{"compound": "intermetallic RhPt2", "space_group": "No. 63", "method": "r2SCAN meta-GGA", "unscreened plasma frequency [eV]": 7.37, "r.m.s. Fermi speed [×10⁵ m/s]": 4.90, "interconnect figure of merit ρλ [×10⁻¹⁶ Ω m²]": 5.23, "minimum plasma energy ħω_p [eV]": 6.90, "largest intraband plasma frequency [eV]": 7.81, "ρλ product along the best axis [×10⁻¹⁶ Ω m²]": 4.74}
{"compound": "strontium platinum phosphide (SrPtP2)", "space_group": "No. 10", "method": "r2SCAN meta-GGA", "unscreened plasma frequency [eV]": 1.93, "r.m.s. Fermi speed [×10⁵ m/s]": 6.07, "interconnect figure of merit ρλ [×10⁻¹⁶ Ω m²]": 86.8, "minimum plasma energy ħω_p [eV]": 1.22, "largest intraband plasma frequency [eV]": 2.24, "ρλ product along the best axis [×10⁻¹⁶ Ω m²]": 69.4}
{"compound": "intermetallic ScMgIrZn", "space_group": "No. 216", "method": "r2SCAN meta-GGA", "unscreened plasma frequency [eV]": 5.87, "r.m.s. Fermi speed [×10⁵ m/s]": 6.43, "interconnect figure of merit ρλ [×10⁻¹⁶ Ω m²]": 9.39}
{"compound": "intermetallic Mg4Cu5Zn", "space_group": "No. 123", "method": "r2SCAN meta-GGA", "unscreened plasma frequency [eV]": 8.05, "r.m.s. Fermi speed [×10⁵ m/s]": 11.6, "interconnect figure of merit ρλ [×10⁻¹⁶ Ω m²]": 9.10, "minimum plasma energy ħω_p [eV]": 7.45, "largest intraband plasma frequency [eV]": 8.34, "ρλ product along the best axis [×10⁻¹⁶ Ω m²]": 8.41}
{"compound": "intermetallic ZrCu8In3", "space_group": "No. 160", "method": "r2SCAN meta-GGA", "unscreened plasma frequency [eV]": 3.44, "r.m.s. Fermi speed [×10⁵ m/s]": 5.04, "interconnect figure of merit ρλ [×10⁻¹⁶ Ω m²]": 24.2, "minimum plasma energy ħω_p [eV]": 3.43, "largest intraband plasma frequency [eV]": 3.45, "ρλ product along the best axis [×10⁻¹⁶ Ω m²]": 23.7}
{"compound": "BaNi5", "space_group": "P6/mmm", "method": "r2SCAN meta-GGA", "unscreened plasma frequency [eV]": 3.71, "r.m.s. Fermi speed [×10⁵ m/s]": 3.06, "interconnect figure of merit ρλ [×10⁻¹⁶ Ω m²]": 13.2, "minimum plasma energy ħω_p [eV]": 3.57, "largest intraband plasma frequency [eV]": 3.96, "ρλ product along the best axis [×10⁻¹⁶ Ω m²]": 11.4}
{"compound": "intermetallic ScZr2Fe", "space_group": "No. 44", "method": "r2SCAN meta-GGA", "unscreened plasma frequency [eV]": 3.32, "r.m.s. Fermi speed [×10⁵ m/s]": 3.51, "interconnect figure of merit ρλ [×10⁻¹⁶ Ω m²]": 17.0, "minimum plasma energy ħω_p [eV]": 2.49, "largest intraband plasma frequency [eV]": 3.90, "ρλ product along the best axis [×10⁻¹⁶ Ω m²]": 13.7}
{"compound": "hafnium niobium antimonide (HfNbSb)", "space_group": "No. 59", "method": "r2SCAN meta-GGA", "unscreened plasma frequency [eV]": 2.54, "r.m.s. Fermi speed [×10⁵ m/s]": 3.68, "interconnect figure of merit ρλ [×10⁻¹⁶ Ω m²]": 30.7, "minimum plasma energy ħω_p [eV]": 2.02, "largest intraband plasma frequency [eV]": 2.85, "ρλ product along the best axis [×10⁻¹⁶ Ω m²]": 24.7}
{"compound": "nickel gallium arsenide (Ni6GaAs)", "space_group": "No. 123", "method": "r2SCAN meta-GGA", "unscreened plasma frequency [eV]": 2.05, "r.m.s. Fermi speed [×10⁵ m/s]": 1.84, "interconnect figure of merit ρλ [×10⁻¹⁶ Ω m²]": 24.5, "minimum plasma energy ħω_p [eV]": 2.03, "largest intraband plasma frequency [eV]": 2.06, "ρλ product along the best axis [×10⁻¹⁶ Ω m²]": 23.5}
{"compound": "europium neptunium phosphide (EuNpP2)", "space_group": "No. 166", "method": "r2SCAN meta-GGA", "unscreened plasma frequency [eV]": 1.74, "r.m.s. Fermi speed [×10⁵ m/s]": 1.51, "interconnect figure of merit ρλ [×10⁻¹⁶ Ω m²]": 29.2, "minimum plasma energy ħω_p [eV]": 1.20, "largest intraband plasma frequency [eV]": 1.96, "ρλ product along the best axis [×10⁻¹⁶ Ω m²]": 24.4}
{"compound": "Sc3RuGa2AlGe2", "space_group": "No. 38", "method": "r2SCAN meta-GGA", "unscreened plasma frequency [eV]": 2.10, "r.m.s. Fermi speed [×10⁵ m/s]": 3.53, "interconnect figure of merit ρλ [×10⁻¹⁶ Ω m²]": 40.4, "minimum plasma energy ħω_p [eV]": 1.77, "largest intraband plasma frequency [eV]": 2.55, "ρλ product along the best axis [×10⁻¹⁶ Ω m²]": 27.8}
{"compound": "manganese silicide (Mn5Si)", "space_group": "No. 65", "method": "r2SCAN meta-GGA", "unscreened plasma frequency [eV]": 3.48, "r.m.s. Fermi speed [×10⁵ m/s]": 3.53, "interconnect figure of merit ρλ [×10⁻¹⁶ Ω m²]": 15.3, "minimum plasma energy ħω_p [eV]": 2.69, "largest intraband plasma frequency [eV]": 3.87, "ρλ product along the best axis [×10⁻¹⁶ Ω m²]": 12.7}